DFT results

formula & space group & method & result \\
\hline
MgSn2O5 & Cmcm & DFT-PBEsol & volume of the conventional unit cell (32 atoms) 419.4 Å³; volume per atom 13.11 Å³ \\
Bi$_2$PbPt$_4$Sb & Pmm2, no. 25 & DFT-PBE & cell volume V (8 atoms) 184.0 Å³; volume per atom 23.00 Å³ \\
KUO3 & Pm-3m & DFT-r2SCAN & volume of the conventional unit cell 79.70 Å³; number of atoms in the cell 5; volume per atom 15.94 Å³ \\
TaGe & P6$_3$/mmc, no. 194 & DFT-PBEsol & unit cell volume 65.98 Å³; number of atoms in the cell 4; volume per atom 16.50 Å³ \\
PbHf$_2$B & P6$_3$/mmc, no. 194 & DFT-r2SCAN & unit cell volume 153.4 Å³; number of formula units Z 2; volume per atom 19.18 Å³ \\
Zn$_3$CrP$_4$ & P-1, no. 2 & r²SCAN+rVV10 & unit cell volume 268.3 Å³; number of formula units Z 2 \\
1T-HfS2 & P-3m1 & r²SCAN+rVV10 & cell volume V (3 atoms) 67.11 Å³; volume per atom 22.37 Å³ \\
SiGe$_5$N$_8$ & R-3m, no. 166 & MACE-MPA-0 (machine-learned potential) & volume of the unit cell (hexagonal axes) 415.6 Å³; number of formula units Z 3 \\
V$_2$Fe$_2$O$_7$ & C2/m, no. 12 & r²SCAN+U & volume of the conventional unit cell 270.6 Å³; number of atoms in the cell 22 \\
In3AlP4 & P-43m & DFT-HSE06 & unit cell volume (8 atoms) 194.1 Å³; volume per atom 24.26 Å³ \\
VTiSi & P4/nmm, no. 129 & mBEEF & cell volume (Z = 2) 85.64 Å³ \\
MnP-type platinum monosilicide & - & BLYP & volume of the conventional unit cell 131.8 Å³; number of atoms in the cell 8 \\
NaLiTa2O6 & R3 & WC & cell volume (hexagonal axes) 359.5 Å³; number of atoms in the cell 30 \\
nickel(II) metavanadate & C2/m, no. 12 & r²SCAN+U & unit cell volume 198.7 Å³; number of atoms in the cell 18 \\
PbGeO3 & R-3 & r²SCAN+rVV10 & unit cell volume (hexagonal axes) 450.9 Å³; number of atoms in the cell 30 \\
ordered HfSSe$_{0.6}$Te$_{0.4}$ & Cm, no. 8 & HSE06+D3 & volume of the conventional unit cell (30 atoms) 758.1 Å³ \\
lead carbodiimide & P6$_3$/mmc, no. 194 & DFT-r2SCAN & volume of the unit cell (Z = 2) 139.4 Å³ \\
Zn$_2$AgY$_3$ & P-3m1, no. 164 & HSE12s & cell volume V 142.9 Å³; number of formula units Z 1 \\
PtSi$_2$O$_5$ & Pnma, no. 62 & DFT-HSE06 & cell volume V 525.1 Å³; number of atoms in the cell 32 \\
Pt12Si5 & P4/n & DFT-r2SCAN & unit cell volume 1008 Å³; number of atoms in the cell 68 \\
Al$_3$NbTi$_2$ & Cmmm, no. 65 & DFT-HSE06 & volume of the unit cell (Z = 2) 193.6 Å³ \\
GeZrO$_4$ & Cmmm, no. 65 & rigid-ion Morse (force field) & volume of the conventional unit cell 132.7 Å³; number of atoms in the cell 12; volume per atom 11.06 Å³ \\
GaPt$_6$La$_2$ & C2/m, no. 12 & MACE-MPA-0 (machine-learned potential) & conventional cell volume (18 atoms) 353.6 Å³; volume per atom 19.64 Å³ \\
strontium tin oxide & Imma, no. 74 & DFT-r2SCAN & cell volume 266.7 Å³; number of atoms in the cell 20 \\